rhombohedral La<sub>2</sub>OSeF<sub>2</sub> in R-3m by DFT (r2SCAN) => vibrational entropy at 50 K 15.6 J/(mol K), vibrational entropy at 100 K 55.2 J/(mol K), vibrational entropy at 200 K 125.4 J/(mol K), vibrational entropy at 298 K 177.0 J/(mol K), vibrational entropy at 600 K 276.0 J/(mol K), vibrational entropy at 1000 K 351.0 J/(mol K)
tetragonal NiCo<sub>6</sub>Ag in P4/mmm, at a pressure of 3 GPa by PBEsol+DMFT => electronic specific heat coefficient 234.40 mJ/(mol K²)
tetragonal Y<sub>2</sub>CoNi<sub>3</sub>Ga<sub>4</sub> in P-4m2 by DFT (r2SCAN) => distance to the convex hull 44 meV/atom, crystal binding energy relative to isolated atoms 4.38 eV atom⁻¹, electronic density of states at the Fermi level N(E<sub>F</sub>) 0.61 per eV per atom, γ<sub>band</sub> 14.3 mJ/(mol K²), ρ 7.16 g/cm^3
trigonal BaLaCu<sub>2</sub>As<sub>2</sub> in P-3m1 by DFT (r2SCAN) => distance to the convex hull 82 meV/atom, crystal binding energy relative to isolated atoms 4.23 eV atom⁻¹, electronic density of states at the Fermi level N(E<sub>F</sub>) 0.55 per eV per atom, γ<sub>band</sub> 7.74 mJ/(mol K²), ρ 6.59 g/cm^3
orthorhombic LaAg<sub>2</sub>Al<sub>5</sub> in Immm by DFT (r2SCAN) => distance to the convex hull 35 meV/atom, crystal binding energy relative to isolated atoms 3.73 eV atom⁻¹, electronic density of states at the Fermi level N(E<sub>F</sub>) 0.33 per eV per atom, γ<sub>band</sub> 6.16 mJ/(mol K²), ρ 5.20 g/cm^3
tetragonal Zr<sub>4</sub>MoN<sub>4</sub> in I4/m, under biaxial strain of -0.75% in the (001) plane by PBEsol+DMFT => electronic specific heat coefficient 5.310 mJ/(mol K²)
orthorhombic Ta<sub>4</sub>RhC<sub>2</sub> in Cmcm by DFT (r2SCAN) => distance to the convex hull 74 meV/atom, crystal binding energy relative to isolated atoms 8.12 eV atom⁻¹, electronic density of states at the Fermi level N(E<sub>F</sub>) 0.46 per eV per atom, γ<sub>band</sub> 7.56 mJ/(mol K²), ρ 14.64 g/cm^3, heat of formation with spin-orbit effects included -0.621 eV atom⁻¹
rhombohedral Mg<sub>2</sub>Rh<sub>3</sub>As in R-3m by DFT (r2SCAN) => distance to the convex hull 70 meV/atom, crystal binding energy relative to isolated atoms 4.30 eV atom⁻¹, electronic density of states at the Fermi level N(E<sub>F</sub>) 0.56 per eV per atom, γ<sub>band</sub> 7.86 mJ/(mol K²), ρ 7.58 g/cm^3
rhombohedral Sc<sub>2</sub>Pd<sub>4</sub>GaSn in R-3m by DFT (r2SCAN) => distance to the convex hull 2 meV/atom, crystal binding energy relative to isolated atoms 4.70 eV atom⁻¹, electronic density of states at the Fermi level N(E<sub>F</sub>) 0.46 per eV per atom, γ<sub>band</sub> 8.72 mJ/(mol K²), ρ 8.75 g/cm^3, heat of formation with spin-orbit effects included -0.879 eV atom⁻¹
orthorhombic Sr<sub>2</sub>AgGa<sub>2</sub> in Amm2 by DFT (r2SCAN) => distance to the convex hull 123 meV/atom, crystal binding energy relative to isolated atoms 2.78 eV atom⁻¹, electronic density of states at the Fermi level N(E<sub>F</sub>) 0.47 per eV per atom, γ<sub>band</sub> 5.50 mJ/(mol K²), ρ 5.26 g/cm^3
tetragonal La<sub>2</sub>Ag<sub>4</sub>ZnGa<sub>3</sub> in P-4m2 by DFT (r2SCAN) => distance to the convex hull 69 meV/atom, crystal binding energy relative to isolated atoms 3.32 eV atom⁻¹, electronic density of states at the Fermi level N(E<sub>F</sub>) 0.64 per eV per atom, γ<sub>band</sub> 15.1 mJ/(mol K²), ρ 7.74 g/cm^3
Sc4SiAsSe2 in P2/m by DFT (r2SCAN) => distance to the convex hull 8 meV/atom, crystal binding energy relative to isolated atoms 5.15 eV atom⁻¹, electronic density of states at the Fermi level N(E<sub>F</sub>) 0.25 per eV per atom, γ<sub>band</sub> 4.72 mJ/(mol K²), ρ 4.45 g/cm^3
manganese aluminum boride MAB phase (Mn2AlB2), under biaxial strain of +2.4% in the (001) plane by PBEsol+DMFT => electronic specific heat coefficient 20.665 mJ/(mol K²)
tetragonal Ca<sub>2</sub>Mg<sub>2</sub>As<sub>2</sub>O in I4/mmm by DFT (r2SCAN) => C<sub>V</sub> at 50 K 29.4 J/(mol K), C<sub>V</sub> at 100 K 87.5 J/(mol K), C<sub>V</sub> at 200 K 140.0 J/(mol K), C<sub>V</sub> at 298 K 156.8 J/(mol K), C<sub>V</sub> at 600 K 170.1 J/(mol K), C<sub>V</sub> at 1000 K 172.9 J/(mol K)
CuAu-type NiPt by PBEsol+DMFT => electronic specific heat coefficient 14.448 mJ/(mol K²) [measured: Pt0.5Ni0.5 (alloy, disordered fcc, Fm-3m): Sommerfeld coefficient = 12.81 mJ/(mol K²) (polycrystal, disordered, low-temperature specific heat)]
amorphous Ta<sub>19.1</sub>Y<sub>7.1</sub>Al<sub>6.1</sub>O<sub>67.6</sub> by r2SCAN+rVV10 (remark: a learned potential made the glass) => phonon contribution to the entropy at 300 K 2.35 k_B per atom, zero-point energy per atom 72.9 meV/atom
rhombohedral antimony(III) telluride (Sb2Te3) in R-3m by r2SCAN+rVV10 => vibrational entropy at 50 K 48.0 J/(mol K), vibrational entropy at 100 K 112.5 J/(mol K), vibrational entropy at 200 K 192.5 J/(mol K), vibrational entropy at 298 K 241.0 J/(mol K), vibrational entropy at 600 K 327.5 J/(mol K), vibrational entropy at 1000 K 391.0 J/(mol K) [measured: standard entropy = 234 J/(mol K) (trigonal)]
tetragonal RbO<sub>2</sub>H<sub>2</sub>F in P-42<sub>1</sub>m by DFT (r2SCAN) => C<sub>V</sub> at 50 K 36.0 J/(mol K), C<sub>V</sub> at 100 K 61.8 J/(mol K), C<sub>V</sub> at 200 K 81.6 J/(mol K), C<sub>V</sub> at 298 K 91.8 J/(mol K), C<sub>V</sub> at 600 K 113.4 J/(mol K), C<sub>V</sub> at 1000 K 127.8 J/(mol K)
orthorhombic LaMgPtAl in Amm2 by DFT (r2SCAN) => distance to the convex hull 18 meV/atom, crystal binding energy relative to isolated atoms 4.60 eV atom⁻¹, electronic density of states at the Fermi level N(E<sub>F</sub>) 0.52 per eV per atom, γ<sub>band</sub> 4.96 mJ/(mol K²), ρ 7.28 g/cm^3, heat of formation with spin-orbit effects included -0.861 eV atom⁻¹
orthorhombic LaAu<sub>3</sub>Al<sub>2</sub> in Cmcm by DFT (r2SCAN) => distance to the convex hull 16 meV/atom, crystal binding energy relative to isolated atoms 4.32 eV atom⁻¹, electronic density of states at the Fermi level N(E<sub>F</sub>) 0.43 per eV per atom, γ<sub>band</sub> 6.06 mJ/(mol K²), ρ 10.6 g/cm^3, heat of formation with spin-orbit effects included -0.786 eV atom⁻¹
monoclinic La<sub>2</sub>CoGeN in P2<sub>1</sub>/m by DFT (r2SCAN) => distance to the convex hull 90 meV/atom, crystal binding energy relative to isolated atoms 5.15 eV atom⁻¹, electronic density of states at the Fermi level N(E<sub>F</sub>) 0.52 per eV per atom, γ<sub>band</sub> 6.10 mJ/(mol K²), ρ 6.70 g/cm^3
Cu<sub>6</sub>Sn<sub>5</sub> with 1/10 of the Sn sublattice occupied by Al by DFT (r2SCAN) => volume change on formation from the elements -5.27 %, energy of formation ΔE<sub>f</sub> -0.0472 eV/atom, energy relative to the lowest-energy decomposition products 0.032 eV/atom
CaPd2Al9 in I41/amd by DFT (r2SCAN) => distance to the convex hull 50 meV/atom, crystal binding energy relative to isolated atoms 3.97 eV atom⁻¹, electronic density of states at the Fermi level N(E<sub>F</sub>) 0.34 per eV per atom, γ<sub>band</sub> 9.7 mJ/(mol K²), ρ 4.02 g/cm^3
rhombohedral LaRhIr<sub>2</sub>Al<sub>4</sub> in R-3m by DFT (r2SCAN) => distance to the convex hull 50 meV/atom, crystal binding energy relative to isolated atoms 5.70 eV atom⁻¹, electronic density of states at the Fermi level N(E<sub>F</sub>) 0.35 per eV per atom, γ<sub>band</sub> 6.56 mJ/(mol K²), ρ 8.77 g/cm^3, heat of formation with spin-orbit effects included -0.936 eV atom⁻¹
L12 ScPd<sub>3</sub> in Pm-3m by DFT (r2SCAN) => distance to the convex hull 0.0 meV/atom, crystal binding energy relative to isolated atoms 4.95 eV atom⁻¹, electronic density of states at the Fermi level N(E<sub>F</sub>) 0.59 per eV per atom, γ<sub>band</sub> 5.60 mJ/(mol K²), ρ 9.64 g/cm^3
rhombohedral Ca<sub>2</sub>Ni<sub>3</sub>Au in R-3m by PBEsol+DMFT => electronic specific heat coefficient 17.166 mJ/(mol K²)
beta-MoGe2 in I4/mmm, +0.8% uniaxial strain along [110] by PBEsol+DMFT => electronic specific heat coefficient 1.218 mJ/(mol K²)
orthorhombic BaRh<sub>3</sub>Si<sub>2</sub> in Imma by DFT (r2SCAN) => distance to the convex hull 0.0 meV/atom, crystal binding energy relative to isolated atoms 5.49 eV atom⁻¹, electronic density of states at the Fermi level N(E<sub>F</sub>) 0.33 per eV per atom, γ<sub>band</sub> 4.62 mJ/(mol K²), ρ 8.11 g/cm^3
Hf3IrPd2Al3 in P-62m by DFT (r2SCAN) => distance to the convex hull 38 meV/atom, crystal binding energy relative to isolated atoms 5.84 eV atom⁻¹, electronic density of states at the Fermi level N(E<sub>F</sub>) 0.53 per eV per atom, γ<sub>band</sub> 11.16 mJ/(mol K²), ρ 10.89 g/cm^3, heat of formation with spin-orbit effects included -0.823 eV atom⁻¹
monoclinic Ag<sub>2</sub>NiCr<sub>2</sub>Se<sub>6</sub> in C2/m by DFT (r2SCAN) => distance to the convex hull 47 meV/atom, crystal binding energy relative to isolated atoms 3.42 eV atom⁻¹, electronic density of states at the Fermi level N(E<sub>F</sub>) 0.14 per eV per atom, γ<sub>band</sub> 3.5 mJ/(mol K²), ρ 6.27 g/cm^3
tetragonal Y<sub>5</sub>CoHg<sub>4</sub> in P4/mmm, at a pressure of 1 GPa by PBEsol+DMFT => electronic specific heat coefficient 29.40 mJ/(mol K²)
cubic VGe in P2<sub>1</sub>3 by PBEsol+DMFT => electronic specific heat coefficient 3.166 mJ/(mol K²)